{"formula": "Ce₂AcPt₄", "sg": "Immm, #71", "xc": "r2SCAN meta-GGA", "electronic density of states at the Fermi level N(EF) [per eV per atom]": 1.35}